Simulation summary

* PrInO3 [Pnma], at 300 K: r2SCAN meta-GGA single-grain lattice thermal conductivity κ_l (a axis, 100 nm grain) 2.7 W m⁻¹ K⁻¹, single-grain lattice thermal conductivity κ_l (b axis, 100 nm grain) 2.6 W m⁻¹ K⁻¹, c-axis κ_ph within one 100 nm crystallite 2.8 W m⁻¹ K⁻¹
* Ca3Ir(CN)3 [P63/m], at 300 K: r2SCAN meta-GGA single-grain lattice thermal conductivity κ_l (a axis, 100 nm grain) 1.2 W m⁻¹ K⁻¹, single-grain lattice thermal conductivity κ_l (b axis, 100 nm grain) 1.2 W m⁻¹ K⁻¹, c-axis κ_ph within one 100 nm crystallite 2.6 W m⁻¹ K⁻¹
* tetragonal BaCo4Sb2O12 [I4/m, #87], T/K = 600: r2SCAN+U single-grain lattice thermal conductivity κ_l (a axis, 100 nm grain) 3.1 W m⁻¹ K⁻¹, single-grain lattice thermal conductivity κ_l (b axis, 100 nm grain) 3.1 W m⁻¹ K⁻¹, c-axis κ_ph within one 100 nm crystallite 6.6 W m⁻¹ K⁻¹
* triclinic ZnP [P-1, #2], T/K = 600: r2SCAN meta-GGA single-grain lattice thermal conductivity κ_l (a axis, 100 nm grain) 2.2 W m⁻¹ K⁻¹, single-grain lattice thermal conductivity κ_l (b axis, 100 nm grain) 2.6 W m⁻¹ K⁻¹, c-axis κ_ph within one 100 nm crystallite 1.2 W m⁻¹ K⁻¹
* monoclinic BaCrTeO6 [C2, #5], T/K = 600: r2SCAN meta-GGA single-grain lattice thermal conductivity κ_l (a axis, 100 nm grain) 2.0 W m⁻¹ K⁻¹, single-grain lattice thermal conductivity κ_l (b axis, 100 nm grain) 2.0 W m⁻¹ K⁻¹, c-axis κ_ph within one 100 nm crystallite 1.0 W m⁻¹ K⁻¹
* KBaB5O9 [P21/c], at 600 K: r2SCAN meta-GGA single-grain lattice thermal conductivity κ_l (a axis, 100 nm grain) 1.6 W m⁻¹ K⁻¹, single-grain lattice thermal conductivity κ_l (b axis, 100 nm grain) 1.0 W m⁻¹ K⁻¹, c-axis κ_ph within one 100 nm crystallite 0.76 W m⁻¹ K⁻¹
* Cd4BeTe5 [I-4], at 300 K: r2SCAN+rVV10 single-grain lattice thermal conductivity κ_l (a axis, 100 nm grain) 1.6 W m⁻¹ K⁻¹, single-grain lattice thermal conductivity κ_l (b axis, 100 nm grain) 1.6 W m⁻¹ K⁻¹, c-axis κ_ph within one 100 nm crystallite 1.4 W m⁻¹ K⁻¹
* monoclinic BaPt4As6 [C2/c, #15], T/K = 300: r2SCAN meta-GGA single-grain lattice thermal conductivity κ_l (a axis, 100 nm grain) 4.9 W m⁻¹ K⁻¹, single-grain lattice thermal conductivity κ_l (b axis, 100 nm grain) 4.9 W m⁻¹ K⁻¹, c-axis κ_ph within one 100 nm crystallite 3.9 W m⁻¹ K⁻¹